compound	symmetry	functional	share of the heat-carrying phonons' scattering that is by four-phonon collisions at 300 K by the Boltzmann equation in r2SCAN+U [%]
spinel Fe₂GeO₄	-	r²SCAN+U	3.1
Sr₄SnN₄	P1̄	r²SCAN+U	6.5